Calculated properties

Q: What does GGA-PBEsol give for Ta<sub>2</sub>Ru<sub>2</sub>SiGe [Pm, #6]?
A: The cell volume per atom is 14.9 Å³/atom.

Q: What does r2SCAN meta-GGA give for Al<sub>3</sub>PAs<sub>2</sub> [P3m1, #156]?
A: The cell volume per atom is 22.0 Å³/atom.